Simulation summary

BLYP predicts that HgZn3Se2Te2 (space group P3m1) (+3% uniaxial strain along [11-20]) has an E$_{strain}$ of 3.286 meV/atom and a uniaxial stress (+ tensile, − compressive) of 1.215 GPa.

rVV10 gives Hf2SnPtS8 (space group P3m1) a ΔE$_{f}$ of -1.09 eV per atom.

DFT (r2SCAN) gives Ni$_{3}$Li$_{5}$N$_{3}$ (space group #189) an energy width ΔE of the transparent range above the lowest plasmon resonance of 0.36 eV, a spectral bandwidth of optical hyperbolicity of 0.84 eV, a chroma C* of 1, a color coordinate L* of 73, an a* value of 1 and a b* of 1.

r2SCAN+U+rVV10 predicts that AlCoRbCl$_{6}$ (space group #5) has a b-axis hole mass m$_{h}$,b of 4.1 m_0 and an effective mass of holes in the a direction of 7.4 m_0.

DFT (r2SCAN) predicts that MoZn2Al (space group P4/mmm) has a Mo local moment of 0.37 μB.

DFT (r2SCAN) gives ordered FeGe$_{0.75}$Si$_{0.25}$ (space group #146) a magnetization M of 0.00 μB per atom.

r2SCAN+rVV10 gives ordered W$_{0.75}$Mo$_{0.25}$Se$_{2}$ (space group #187) a ΔE$_{f}$ of -0.65 eV per atom.

HSE06 + spin-orbit coupling gives hole carriers in TiBi$_{3}$Ag$_{3}$S$_{8}$ (space group #166) a peak relaxation-time-normalized power factor at room temperature with S at least 100 μV K⁻¹ in absolute value of 10 ×10¹⁰ W/(m K² s).

r2SCAN+rVV10 predicts that C$_{10}$H$_{8}$Cl$_{2}$CuN$_{2}$ (space group #15) has a m*$_{h}$ (25° off [101]) of 2.4 m_0, a b-axis hole mass m$_{h}$,b of 5.0 m_0 and a m*$_{h}$ (20° off [10$\bar{1}$]) of 39 m_0.

r2SCAN+rVV10 gives Mg$_{2}$PN$_{3}$(100) on a PbSe(110) substrate a work of separation of 0.74 J m-2, a shortest interatomic distance across the interface of 2.34 angstrom and an interface dipole potential of -1.03 eV.

DFT (r2SCAN) gives YRhPt2Ge2 (space group P-3m1) a reflectance at 450 nm of 51 %, a reflectance at 550 nm of 49 %, a reflectance at 633 nm of 57 % and a reflectance at 650 nm of 59 %.

DFT (PBEsol) gives a thin (100)-oriented layer of PtB (platinum monoboride) (t ≈ 8 Å, outermost Pt atoms replaced with Pd) a vacuum work function of 4.72 eV.

DFT (r2SCAN) gives SrPtP$_{2}$O$_{8}$ (space group #15) a Fröhlich α (holes) of 5.79 and an average LO phonon energy of 57 meV.

r2SCAN+U gives SnIn$_{2}$FeO$_{6}$ (space group #1) a second-order elastic constant C$_{24}$ of 3.3 GPa, a second-order elastic constant C$_{25}$ of -4.5 GPa, a second-order elastic constant C$_{26}$ of 0.1 GPa, a second-order elastic constant C$_{34}$ of 1.1 GPa, a second-order elastic constant C$_{35}$ of -6.4 GPa and a second-order elastic constant C$_{36}$ of -2.4 GPa.

r2SCAN+rVV10 with HSE06 band edges predicts that C vacancy in C10H8Dy2N4O14S (space group C2/c) (site 8f at 0.08 0.48 0.09) has a zero-phonon transition energy for hole capture by the q = -1 defect of 3.29 eV, a Franck–Condon shift for hole capture at charge -1 of 0.87 eV, an average phonon energy ⟨ħω⟩ for hole trapping at a defect of charge -1 of 136 meV, a classical barrier for nonradiative hole capture in charge state -1 of 1.68 eV, a vertical emission energy for radiative hole capture by the -1 state of 2.42 eV and an emission bandwidth at room temperature for hole capture by a center of charge -1 of 0.81 eV.

Measurements on SnO (P4/nmm) find a smallest direct gap of 2.27 eV. r2SCAN+rVV10 predicts that SnO (tin monoxide) (space group #146) has a calculated direct band gap of 2.05 eV.

As measured, unstrained SnTe (rock salt, Fm-3m) has a zone-centre TO phonon of 3.2 meV (4 K). vdW-DF3-opt1 gives cubic tin telluride ([001] axis strained uniaxially by -2.25%) (remark: without LO-TO splitting) a top zone-centre optical mode of 48 cm-1.

HLE17 predicts that CsCrO2 (space group Fd-3m) has an electronic density of states near the Fermi level (within about 0.2 eV) of 0.522 states/eV per atom, a spin polarisation in the vicinity of the Fermi level of 100 % and a largest atomic spin magnetic moment of 3.012 μB.

r2SCAN+rVV10 gives La$_{2}$GeTe (space group #59) a worst-axis resistivity scaling figure of merit ρ$_{0}$ × λ of 383 ×10⁻¹⁶ Ω m².

DFT (r2SCAN) predicts that Nb$_{7}$B$_{6}$C$_{3}$ (space group #65) has an average volume of niobium atoms by Bader partitioning of 11.6 Å^3, an average volume of boron atoms by Bader partitioning of 8.8 Å^3 and an average volume of carbon atoms by Bader partitioning of 11.6 Å^3.

DFT (r2SCAN) predicts that Ru$_{5}$CrHf$_{6}$ (space group #71) has a Cr spin moment magnitude (with SOC) of 2.15 μB and a net spin magnetic moment including spin–orbit interaction of 1.70 μB per formula unit.

DD-RSH-CAM gives an O$_{\mathrm{i}}$ center in MgO (magnesium oxide) a charge-state transition level (+/0) referenced to the VBM of 1.74 eV, a donor ionization energy (+/0) of 6.83 eV, a charge-state transition level (0/2-) referenced to the VBM of 6.35 eV and a charge-state transition level (0/2-) under the CBM of 2.22 eV.

DFT (r2SCAN) predicts that ordered Mg$_{0.9375}$Zn$_{0.0625}$O (space group #123) (remark: without LO-TO splitting) has a top zone-centre optical mode of 630 cm-1.

RPBE predicts that the (100) surface of HfGa (space group Pbcm) (remark: on (100), C nearest to Ga, O to Hf) has a DFT-RPBE CO$_{2}$ dissociation barrier starting from the gas-phase molecule of 0.049 eV.

r2SCAN+rVV10 gives LiKTe (space group #129) a Pugh's ratio B/G of 1.70, a longitudinal elastic wave velocity (v$_{l}$) of 3.50 km/s, a transverse elastic wave velocity v$_{t}$ of 2.01 km/s, a mean acoustic wave velocity of 2.23 km/s, a characteristic Debye temperature Θ of 215 K and a κ$_{min}$ of 0.44 W/(m K).

DFT (r2SCAN) predicts that IrSbTe (space group #198) has a square of the largest thickness-shear coupling factor k of 0.1 %, a highest transverse thin-film piezoelectric coefficient e$_{31}$,f of 0.17 C/m² and a maximum energy harvesting figure of merit of 0.1 GPa.

DFT (r2SCAN) gives SnY$_{4}$N$_{3}$ (space group #194) a N 2p orbital occupancy per atom of 4.1 and an occupied N 2p band centre relative to E$_{F}$ of -3.61 eV.

GW (G₀W₀@r2SCAN) predicts that Ca$_{2}$NF (calcium nitride fluoride) (space group #227) has a calculated E$_{gap}$ of 3.60 eV.

r2SCAN shifted to the HSE06 gap predicts that InGd$_{3}$S$_{6}$ (space group #58) has a refractive index n (λ → ∞) of 2.70, an electronic part of the relative permittivity (ε$_{el}$) of 7.27, a refractive index n (λ = 589 nm) of 2.96, a zero-frequency electronic birefringence Δn(0) of 0.073, a Δn at 589 nm of 0.153 and a direct-transition absorption onset at α = 1 × 10⁴ cm⁻¹ of 2.38 eV.

DFT (r2SCAN) predicts that Pt$_{2}$Pd$_{4}$Mg (space group #12) has a worst-axis resistivity scaling figure of merit ρ$_{0}$ × λ of 15.9 ×10⁻¹⁶ Ω m².

TM gives PbCdAsSb (space group #9) (remark: doubtful: it includes the strain energy of another functional's geometry) a ΔE$_{f}$ of 0.17 eV per atom.

r2SCAN+U gives VSnO$_{2}$ (space group #12) a square root of the a-axis mean-square displacement of O at 298 K of 0.078 angstrom, an rms displacement of O along the b axis at 298 K of 0.075 angstrom and a 298 K rms displacement ⟨u_c²⟩^(1/2) of oxygen atoms of 0.077 angstrom.